{"formula": "InAl(BO3)2", "sg": "R-3, no. 148", "case": "CB electrons", "xc": "HSE06 + SOC", "Seebeck coefficient S at T = 600 K and doping concentration 1e+18 cm⁻³ [μV K⁻¹]": -525, "Seebeck coefficient S at T = 600 K and doping concentration 1e+19 cm⁻³ [μV K⁻¹]": -329, "Seebeck coefficient S at T = 600 K and doping concentration 1e+20 cm⁻³ [μV K⁻¹]": -149, "Seebeck coefficient S at T = 600 K and doping concentration 1e+21 cm⁻³ [μV K⁻¹]": -41}
{"formula": "α-magnesium pyrovanadate", "case": "p-type conduction", "xc": "HSE06 + SOC", "remark": "The holes are so heavy that they may hop rather than move in bands, which the calculation assumes", "Seebeck coefficient S at T = 600 K and doping concentration 1e+18 cm⁻³ [μV K⁻¹]": 770, "Seebeck coefficient S at T = 600 K and doping concentration 1e+19 cm⁻³ [μV K⁻¹]": 572, "Seebeck coefficient S at T = 600 K and doping concentration 1e+20 cm⁻³ [μV K⁻¹]": 374, "Seebeck coefficient S at T = 600 K and doping concentration 1e+21 cm⁻³ [μV K⁻¹]": 179}
{"formula": "BaZn3V2O8(OH)2", "sg": "R-3m, no. 166", "case": "CB electrons", "xc": "r2SCAN + SOC", "Seebeck coefficient S at T = 600 K and doping concentration 1e+18 cm⁻³ [μV K⁻¹]": -771, "Seebeck coefficient S at T = 600 K and doping concentration 1e+19 cm⁻³ [μV K⁻¹]": -572, "Seebeck coefficient S at T = 600 K and doping concentration 1e+20 cm⁻³ [μV K⁻¹]": -374, "Seebeck coefficient S at T = 600 K and doping concentration 1e+21 cm⁻³ [μV K⁻¹]": -175}
{"formula": "SnNb3S6", "sg": "P6_322, no. 182", "case": "p-type conduction", "xc": "r2SCAN + SOC", "remark": "The undoped crystal's own electrons and holes change the coefficient by 10 μV/K or more up to 10²¹ per cm³ at 300 K, up to 10²¹ at 600 K and up to 10²¹ at 900 K, and the second set's often at heavier doping and lower temperature too. Those values hang on the overlap, and on giving electrons and holes the same relaxation time. r2SCAN can close a real gap. HSE06 gives these bands no gap", "Seebeck coefficient S at T = 600 K and doping concentration 1e+18 cm⁻³ [μV K⁻¹]": 28, "Seebeck coefficient S at T = 600 K and doping concentration 1e+19 cm⁻³ [μV K⁻¹]": 28, "Seebeck coefficient S at T = 600 K and doping concentration 1e+20 cm⁻³ [μV K⁻¹]": 27, "Seebeck coefficient S at T = 600 K and doping concentration 1e+21 cm⁻³ [μV K⁻¹]": 21}
{"formula": "ZnMoN2", "sg": "P63mc", "case": "electrons", "xc": "HSE06 + SOC", "Seebeck coefficient S at T = 600 K and doping concentration 1e+18 cm⁻³ [μV K⁻¹]": -536, "Seebeck coefficient S at T = 600 K and doping concentration 1e+19 cm⁻³ [μV K⁻¹]": -435, "Seebeck coefficient S at T = 600 K and doping concentration 1e+20 cm⁻³ [μV K⁻¹]": -245, "Seebeck coefficient S at T = 600 K and doping concentration 1e+21 cm⁻³ [μV K⁻¹]": -94}
{"formula": "Na2SnTeO6", "sg": "P2_1/c, no. 14", "case": "CB electrons", "xc": "HSE06 + SOC", "Seebeck coefficient S at T = 600 K and doping concentration 1e+18 cm⁻³ [μV K⁻¹]": -477, "Seebeck coefficient S at T = 600 K and doping concentration 1e+19 cm⁻³ [μV K⁻¹]": -282, "Seebeck coefficient S at T = 600 K and doping concentration 1e+20 cm⁻³ [μV K⁻¹]": -113}
{"formula": "rubidium metaborate", "sg": "R-3c, no. 167", "case": "CB electrons", "xc": "HSE06 + SOC", "Seebeck coefficient S at T = 600 K and doping concentration 1e+18 cm⁻³ [μV K⁻¹]": -503, "Seebeck coefficient S at T = 600 K and doping concentration 1e+19 cm⁻³ [μV K⁻¹]": -307, "Seebeck coefficient S at T = 600 K and doping concentration 1e+20 cm⁻³ [μV K⁻¹]": -130}
{"formula": "BaLaCuTeSe2", "sg": "Cmcm, no. 63", "case": "p-type conduction", "xc": "HSE06 + SOC", "Seebeck coefficient S at T = 600 K and doping concentration 1e+18 cm⁻³ [μV K⁻¹]": 558, "Seebeck coefficient S at T = 600 K and doping concentration 1e+19 cm⁻³ [μV K⁻¹]": 362, "Seebeck coefficient S at T = 600 K and doping concentration 1e+20 cm⁻³ [μV K⁻¹]": 187, "Seebeck coefficient S at T = 600 K and doping concentration 1e+21 cm⁻³ [μV K⁻¹]": 63}
{"formula": "Ag2ZnSiTe4", "sg": "I-42m, no. 121", "case": "p-type conduction", "xc": "HSE06 + SOC", "Seebeck coefficient S at T = 600 K and doping concentration 1e+18 cm⁻³ [μV K⁻¹]": 502, "Seebeck coefficient S at T = 600 K and doping concentration 1e+19 cm⁻³ [μV K⁻¹]": 316, "Seebeck coefficient S at T = 600 K and doping concentration 1e+20 cm⁻³ [μV K⁻¹]": 177, "Seebeck coefficient S at T = 600 K and doping concentration 1e+21 cm⁻³ [μV K⁻¹]": 85}
{"formula": "Ag2Ga2TeSe3", "sg": "C2, no. 5", "case": "p-type conduction", "xc": "HSE06 + SOC", "Seebeck coefficient S at T = 600 K and doping concentration 1e+18 cm⁻³ [μV K⁻¹]": 554, "Seebeck coefficient S at T = 600 K and doping concentration 1e+19 cm⁻³ [μV K⁻¹]": 361, "Seebeck coefficient S at T = 600 K and doping concentration 1e+20 cm⁻³ [μV K⁻¹]": 198, "Seebeck coefficient S at T = 600 K and doping concentration 1e+21 cm⁻³ [μV K⁻¹]": 89}
{"formula": "Bi3TaO7", "sg": "P-1, no. 2", "case": "CB electrons", "xc": "r2SCAN + SOC", "Seebeck coefficient S at T = 600 K and doping concentration 1e+18 cm⁻³ [μV K⁻¹]": -738, "Seebeck coefficient S at T = 600 K and doping concentration 1e+19 cm⁻³ [μV K⁻¹]": -539, "Seebeck coefficient S at T = 600 K and doping concentration 1e+20 cm⁻³ [μV K⁻¹]": -340, "Seebeck coefficient S at T = 600 K and doping concentration 1e+21 cm⁻³ [μV K⁻¹]": -137}
{"formula": "cesium tetrachloroplatinate", "sg": "P4/mmm, no. 123", "case": "p-type conduction", "xc": "r2SCAN + SOC", "remark": "The holes are so heavy that they may hop rather than move in bands, which the calculation assumes", "Seebeck coefficient S at T = 600 K and doping concentration 1e+18 cm⁻³ [μV K⁻¹]": 762, "Seebeck coefficient S at T = 600 K and doping concentration 1e+19 cm⁻³ [μV K⁻¹]": 564, "Seebeck coefficient S at T = 600 K and doping concentration 1e+20 cm⁻³ [μV K⁻¹]": 366, "Seebeck coefficient S at T = 600 K and doping concentration 1e+21 cm⁻³ [μV K⁻¹]": 175}